ordered InP0.2As0.8 (space group I-4m2) | MS1 | unit cell volume (20 atoms) 564.5 Å³
CrFeO3 (space group R3c) | PBE | unit cell volume (hexagonal axes, 30 atoms) 296.9 Å³
Sc3PtGa5 (space group P-62m) | LDA | unit cell volume 149.8 Å³ | number of formula units Z 1
BaSnS2 (space group P21/c) | SevenNet-0 (machine-learned potential) | unit cell volume (Z = 4) 504.0 Å³
PF4I (space group P4/nmm) | LDA | unit cell volume (Z = 2) 222.2 Å³
Sc2CdGa3 (space group P3m1) | SOGGA | unit cell volume 108.6 Å³ | number of formula units Z 1 | volume per atom 18.11 Å³
Sc3HfSb4 (space group Cmmm) | r2SCAN+rVV10 | unit cell volume 396.3 Å³ | number of atoms in the cell 16 | volume per atom 24.77 Å³
PdAu5 (space group Cmmm) | PBEsol | unit cell volume 198.7 Å³ | number of formula units Z 2
TiRh (space group Cmmm) | PBEsol | unit cell volume (Z = 4) 115.4 Å³
VIr5 (space group P4/mmm) | MACE-MPA-0 (machine-learned potential) | unit cell volume 85.74 Å³ | number of atoms in the cell 6
BiGeTe3 (space group R-3) | optB86b-vdW | unit cell volume (hexagonal axes) 1005 Å³ | number of formula units Z 6
PdNi2Zn (space group P4/mmm) | rMS-RPBEl | unit cell volume 49.18 Å³ | number of atoms in the cell 4
VPdGa2 (space group P4/mmm) | r2SCAN | unit cell volume 56.56 Å³ | number of formula units Z 1 | volume per atom 14.14 Å³
Li3SbO4 (space group Pmn21) | PBEsol | unit cell volume (Z = 2) 181.8 Å³
bcc tantalum | PBEsol | unit cell volume (2 atoms) 35.30 Å³ | volume per atom 17.65 Å³
Mn2TeS (space group Pmn21) | r2SCAN+rVV10 | unit cell volume 201.0 Å³ | number of formula units Z 2 | volume per atom 25.13 Å³
CsCeIO6 (space group P312) | r2SCAN+rVV10 | unit cell volume 179.6 Å³ | number of atoms in the cell 9 | volume per atom 19.96 Å³
SrCa2Ga4 (space group Immm) | PBEsol | unit cell volume (14 atoms) 356.2 Å³
kamiokite (Fe2Mo3O8) | RPBE | unit cell volume 299.8 Å³ | number of atoms in the cell 26
platinum disulfide (space group P-3m1) | GFN1-xTB (tight binding) | unit cell volume (Z = 1) 48.34 Å³
fluorite-type purple plague | PBE+D3(BJ) | unit cell volume 216.0 Å³ | number of atoms in the cell 12
CuAu-I ordered In0.5Ga0.5As | PET-MAD-S 1.6 (machine-learned potential) | unit cell volume 102.3 Å³ | number of atoms in the cell 4
magnesium silicon phosphide (space group Cm) | LDA | unit cell volume (Z = 4) 326.2 Å³
MgCu2-type LuAl2 | rev-vdW-DF2 | unit cell volume 457.4 Å³ | number of formula units Z 8
In2SnS (space group Fdd2) | SevenNet-0 (machine-learned potential) | unit cell volume (32 atoms) 1036 Å³
Ra2LaRuO6 (space group Fm-3m) | r2SCAN+rVV10 (remark: not the ground state) | unit cell volume (Z = 4) 640.4 Å³
CaPd5 (space group P6/mmm) | PW91 | unit cell volume 109.9 Å³ | number of atoms in the cell 6 | volume per atom 18.32 Å³
fluorite-type silica (space group Fm-3m) | PBE | unit cell volume (Z = 4) 96.34 Å³
In3AlAs2PSb (space group Amm2) | PBE | unit cell volume 458.8 Å³ | number of atoms in the cell 16 | volume per atom 28.68 Å³
antiperovskite Ca3SnO (space group Pm-3m) | PBEsol | unit cell volume (5 atoms) 108.8 Å³
Zn2Sn2AsBiSb2 (space group C2) | LDA | unit cell volume (Z = 2) 470.5 Å³
Rb2CdO2 (space group Ibam) | SevenNet-0 (machine-learned potential) | unit cell volume 446.7 Å³ | number of atoms in the cell 20 | volume per atom 22.33 Å³